Calculated properties

Within DFT (r2SCAN), Ag3F7Mg2 [I4/mmm] is found to have a mean atoms-in-molecules (AIM) charge on Ag of 0.79 e, a mean atoms-in-molecules (AIM) charge on Mg of 1.79 e and a mean atoms-in-molecules (AIM) charge on F of -0.85 e.
Within OFR2, AuIn [P63/mmc] (remark: doubtful: it includes the strain energy of another functional's geometry) is found to have an E_form of -0.26 eV/atom. Experiment gives AuIn (phase not stated) a formation enthalpy of -10.8 kcal/mol (298.15 K).
Within DFT (r2SCAN), Rh2CrAl [P4/mmm] is found to have an imaginary part of the interband dielectric function at 0.5 eV of 69, an imaginary part of the interband dielectric function at 0.75 eV of 45, an imaginary part of the interband dielectric function at 1 eV of 40, an imaginary part of the interband dielectric function at 1.25 eV of 35, an imaginary part of the interband dielectric function at 1.5 eV of 23 and an imaginary part of the interband dielectric function at 2 eV of 21.
Within r2SCAN+rVV10, I8K3PbRb3 [R-3m] is found to have an electric field gradient V_zz at Rb of -1.40 ×10²¹ V/m², an electric field gradient asymmetry η at the rubidium nucleus of 0.77, a magnitude of the Rb quadrupole coupling constant of 4.52 MHz, a position of the highest-frequency peak in the rubidium NQR spectrum of 2.48 MHz, an electric field gradient V_zz at K of 0.46 ×10²¹ V/m² and an electric field gradient asymmetry η at the potassium nucleus of 0.53.
CsNaTe3Zr [Cmcm] was studied in r2SCAN+rVV10, where its mean atoms-in-molecules (AIM) charge on Cs equals 0.82 e, its mean atoms-in-molecules (AIM) charge on Na equals 0.84 e, its mean atoms-in-molecules (AIM) charge on Zr equals 1.77 e and its mean atoms-in-molecules (AIM) charge on Te equals -1.14 e.
Within DFT (r2SCAN), an In-for-Mo substitution (InMo) (site 3 of 3) in CrMo7N8 [P3m1] (1 in 14) is found to have a lattice parameter along the a axis of 5.785 Å, a unit cell dimension c of 5.580 Å, an avg. dopant–NN distance (6 neighbors) of 2.264 Å and a change in average atomic volume of 2.861 %.
Within DFT (r2SCAN), Ca on Zr's site next to interstitial H in monoclinic ZrO2 [P21/c] is found to have a pairing energy (Ca_Zr (q = -2) + H_i (q = +1) -> (Ca_Zr–H_i) (q = -1), energy cost of separating the pair) of 0.74 eV and a pairing energy (Ca_Zr (q = -2) + H_i (q = -1) -> (Ca_Zr–H_i) (q = -3), energy cost of separating the pair) of -0.17 eV.
A (103) slab of Mg5Zn [P4/mmm] (outermost layer Mg, subsurface Mg and MgZn) was studied in DFT (r2SCAN), where its specific surface energy equals 0.64 J/m².
Lu2CAt2 [P-3m1] was studied in r2SCAN+rVV10 (remark: without LO-TO splitting), where its highest phonon wavenumber at q = 0 (without LO–TO splitting) equals 469 1/cm.
Within r2SCAN+SOC, C8H7NS [P21] is found to have a VB spin splitting of 0.00 meV and a CB spin splitting of 0.00 meV.
GaAlBi2 [I-42d] was studied in r2SCAN+rVV10, where its mass density equals 6.73 g cm⁻³, its ΔE vs. competing phases equals 20 meV atom⁻¹, its E_coh per atom equals 2.94 eV/atom and its DOS at E_F equals 0.00 per eV per atom.
Al5PtTi2 [Cmmm] was studied in DFT-PBEsol, where its lowest zone-center optical phonon frequency (negative if imaginary) equals 101.8 1/cm, its electron-phonon coupling constant λ equals 0.188 and its electron mean free path at 300 K equals 12.28 nm.